Task: estimate the r2SCAN+SOC result for holes in GeNb2O6 (Cc).
Answer: Seebeck coefficient at 300 K (doping 1e+18 per cm³) 626 μV/K, Seebeck coefficient at 300 K (doping 1e+19 per cm³) 428 μV/K, Seebeck coefficient at 300 K (doping 1e+20 per cm³) 233 μV/K and Seebeck coefficient at 300 K (doping 1e+21 per cm³) 69 μV/K

Q: What does r2SCAN+SOC give for free carriers (electrons) in Ca6GeO8 (Fm-3m, No. 225)?
A: The Seebeck coefficient at 300 K (doping 1e+18 per cm³) is -383 μV/K, the Seebeck coefficient at 300 K (doping 1e+19 per cm³) is -194 μV/K and the Seebeck coefficient at 300 K (doping 1e+20 per cm³) is -59 μV/K.

Q: What does HSE06+SOC give for holes in 2H-MoS2 (P63/mmc)?
A: The Seebeck coefficient at 300 K (doping 1e+18 per cm³) is 446 μV/K, the Seebeck coefficient at 300 K (doping 1e+19 per cm³) is 251 μV/K, the Seebeck coefficient at 300 K (doping 1e+20 per cm³) is 91 μV/K and the Seebeck coefficient at 300 K (doping 1e+21 per cm³) is 22 μV/K.

Task: estimate the HSE06+SOC result for electrons in NH4VO2(SO4)·3H2O (P21) (remark: The electrons are so heavy that they may hop rather than move in bands, which the calculation assumes).
Answer: Seebeck coefficient at 300 K (doping 1e+18 per cm³) -747 μV/K, Seebeck coefficient at 300 K (doping 1e+19 per cm³) -548 μV/K, Seebeck coefficient at 300 K (doping 1e+20 per cm³) -350 μV/K and Seebeck coefficient at 300 K (doping 1e+21 per cm³) -155 μV/K

Q: What does r2SCAN+SOC give for valence-band holes in Li2Sn(OH)6·2H2O (P2_1/c, No. 14) (remark: The holes are so heavy that they may hop rather than move in bands, which the calculation assumes)?
A: The Seebeck coefficient at 300 K (doping 1e+18 per cm³) is 787 μV/K, the Seebeck coefficient at 300 K (doping 1e+19 per cm³) is 589 μV/K, the Seebeck coefficient at 300 K (doping 1e+20 per cm³) is 391 μV/K and the Seebeck coefficient at 300 K (doping 1e+21 per cm³) is 199 μV/K.

Task: estimate the HSE06+SOC result for valence-band holes in Sr4SnSe5 (I4, No. 79).
Answer: Seebeck coefficient at 300 K (doping 1e+18 per cm³) 611 μV/K, Seebeck coefficient at 300 K (doping 1e+19 per cm³) 413 μV/K, Seebeck coefficient at 300 K (doping 1e+20 per cm³) 214 μV/K and Seebeck coefficient at 300 K (doping 1e+21 per cm³) 23 μV/K

Q: What does HSE06+SOC give for valence-band holes in Rb2SeCl6 (Fm-3m, No. 225)?
A: The Seebeck coefficient at 300 K (doping 1e+18 per cm³) is 722 μV/K, the Seebeck coefficient at 300 K (doping 1e+19 per cm³) is 523 μV/K, the Seebeck coefficient at 300 K (doping 1e+20 per cm³) is 324 μV/K and the Seebeck coefficient at 300 K (doping 1e+21 per cm³) is 120 μV/K.

Q: What does r2SCAN+SOC give for free carriers (electrons) in NbIrSi (Pnma, No. 62) (remark: The undoped crystal's own electrons and holes change the coefficient by 10 μV/K or more up to 10²¹ per cm³ at 300 K, up to 10²¹ at 600 K and up to 10²¹ at 900 K, and the second set's often at heavier doping and lower temperature too. Those values, of which some even have their sign reversed, hang on the overlap, and on giving electrons and holes the same relaxation time. HSE06 gives these bands no gap)?
A: The Seebeck coefficient at 300 K (doping 1e+18 per cm³) is 0 μV/K, the Seebeck coefficient at 300 K (doping 1e+19 per cm³) is 0 μV/K, the Seebeck coefficient at 300 K (doping 1e+20 per cm³) is 0 μV/K and the Seebeck coefficient at 300 K (doping 1e+21 per cm³) is 1 μV/K.